Simulation summary

Within HSE06, the (Va_{Si} + B_{C}) complex in 4H-SiC (remark: B_C–v_Si(-2) can rearrange into a lower defect; B_C–v_Si can rearrange into a lower defect) is found to have a (-2/-3) CTL above the VBM of 2.64 eV and a (-2/-3) CTL below the CBM of 0.50 eV.
Within HSE06, Va_{V} in beta-V2O5 (site 2e at 0.74 0.25 0.22) is found to have a (-2/-5) CTL above the VBM of 2.53 eV and a (-2/-5) CTL below the CBM of 0.36 eV.
F_{S} in r-BS was studied in r²SCAN+rVV10 with HSE06 band edges, where its (+1/0) CTL above the VBM equals 1.00 eV, its (+1/0) CTL below the CBM equals 1.96 eV, its (0/-1) CTL above the VBM equals 2.05 eV and its (0/-1) CTL below the CBM equals 0.90 eV.
Within r²SCAN+rVV10 with HSE06 band edges, P on S's site in RbKS (Pnma) is found to have a (0/-1) CTL above the VBM of 2.12 eV and a (0/-1) CTL below the CBM of 1.29 eV.
Within r²SCAN with HSE06 band edges, F on O's site in clinoenstatite (MgSiO3) (P21/c) (site 4e at 0.39 0.22 0.51) is found to have a (+1/-1) CTL above the VBM of 4.69 eV and a (+1/-1) CTL below the CBM of 2.03 eV.
Within r2SCAN, the (Ta_{Hf} + N_{O}) complex in monoclinic HfO2 (P2_1/c) (remark: N_O–Ta_Hf(+6) has rearranged away from the named sites; N_O–Ta_Hf(+6) may not be converged; the host may rearrange around N_O–Ta_Hf(+5)) is found to have a (+6/+5) CTL above the VBM of -0.44 eV.
Within r²SCAN with HSE06 band edges, Na_{i} in Na2Li(NH2)3 (P4_2/m) is found to have a (+1/0) CTL above the VBM of 3.96 eV and a (+1/0) CTL below the CBM of 0.03 eV.
Mn_{La} in glassy La–O (40 at.% La and 60 at.% O) (mean over sites) was studied in HSE06 (remark: this method failed its lab check; a learned potential made the glass), where its (+2/+1) CTL above the VBM equals 0.82 eV, its (+2/+1) CTL below the CBM equals 3.93 eV, its (+1/0) CTL above the VBM equals 1.42 eV, its (+1/0) CTL below the CBM equals 3.34 eV, its (0/-1) CTL above the VBM equals 2.63 eV and its (0/-1) CTL below the CBM equals 2.13 eV.
Os_{In} in glassy In–Ga–Zn–O (14.3 at.% In, 14.3 at.% Ga, 14.3 at.% Zn and 57.1 at.% O) (mean over sites) was studied in HSE06 (remark: this method failed its lab check; a learned potential made the glass; often metastable), where its (+1/0) CTL above the VBM equals 3.13 eV, its (+1/0) CTL below the CBM equals -0.40 eV, its (0/-1) CTL above the VBM equals 3.77 eV, its (0/-1) CTL below the CBM equals -1.05 eV, its (+1/-1) CTL above the VBM equals 3.45 eV and its (+1/-1) CTL below the CBM equals -0.73 eV.
Within HSE06, Va_{Y} in lutetium yttrium oxide LuY3O6 (C2) (site 4c at 0.0 0.28 0.25) is found to have a (+2/+1) CTL above the VBM of 0.54 eV, a (+2/+1) CTL below the CBM of 5.05 eV, a (+1/0) CTL above the VBM of 1.27 eV, a (+1/0) CTL below the CBM of 4.32 eV, a (-2/-3) CTL above the VBM of 1.64 eV and a (-2/-3) CTL below the CBM of 3.95 eV.
Within HSE06, Cl on O's site in CaGe4O9 (C2) (site 4c at 0.22 0.67 0.4) is found to have a (+1/-1) CTL above the VBM of 4.04 eV and a (+1/-1) CTL below the CBM of 1.13 eV.
Within HSE06, Cs_{Tb} in cesium terbium dysprosium sulfide Cs3Tb2DyS6 (C2/m) (remark: further charges may be stable; 4f levels left out) is found to have a (-1/-2) CTL above the VBM of 0.77 eV and a (-1/-2) CTL below the CBM of 2.22 eV.